## KNa3I4 [#221]
PBEsol results
average electron effective mass: 0.28 mₑ